Computed values

* CuAgGa$_4$ (101) (P4/mmm), top layer Ga, then Ga and CuAg: r²SCAN outer atoms move out from slab middle (Ga) -0.14 Å
* Sb4Te3 (R-3m), (10-17) surface, ending in SbTe over Sb2Te: r2SCAN+rVV10 outer atoms move out from slab middle (Sb) -0.48 Å, outer atoms move out from slab middle (Te) 0.09 Å